Simulation summary

Task: estimate the PET-MAD-S 1.6 (machine-learned potential) result for IrPdSi2 in Pmc2_1.
Answer: volume of the conventional unit cell (Z = 2) 116.1 Å³

Q: What does r²SCAN+rVV10 give for Cs2SiS3 in C2/m?
A: The volume of the conventional unit cell is 779.3 Å³ and the number of formula units Z is 4.

Q: What does PBE give for luzonite-type InGa3P4?
A: The volume of the conventional unit cell is 177.7 Å³ and the number of formula units Z is 1.

Q: What does OFR2 give for MgYAu2 in P6_3/mmc?
A: The volume of the conventional unit cell is 164.3 Å³ and the number of formula units Z is 2.

Task: estimate the HSE06 result for Ba3IrO6 in C2/m.
Answer: volume of the conventional unit cell (Z = 2) 334.8 Å³ and volume per atom 16.74 Å³

Task: estimate the mBEEF result for Ba2CuSe3 in Immm.
Answer: volume of the conventional unit cell 370.0 Å³, number of atoms in the cell 12 and volume per atom 30.83 Å³

Q: What does GFN1-xTB (tight binding) give for TaPd8 in I4/mmm?
A: The volume of the conventional unit cell (Z = 2) is 272.4 Å³ and the volume per atom is 15.13 Å³.

Q: What does r²SCAN+U give for BaMn(AsO4)2 in C2/m?
A: The volume of the conventional unit cell is 335.5 Å³ and the number of formula units Z is 2.

Task: estimate the PBEsol result for ordered SrMnSn0.5Ge0.5 in Imma (remark: not the ground state).
Answer: volume of the conventional unit cell 589.3 Å³, number of atoms in the cell 24 and volume per atom 24.55 Å³

Task: estimate the r²SCAN+rVV10 result for TiSn3O5 in C2/m.
Answer: volume of the conventional unit cell 2222 Å³ and number of formula units Z 16

Task: estimate the LDA result for PtOS in P3m1.
Answer: volume of the conventional unit cell 39.95 Å³ and number of formula units Z 1

Q: What does r²SCAN give for GaSc5N6 in P-6m2?
A: The volume of the conventional unit cell (12 atoms) is 157.3 Å³.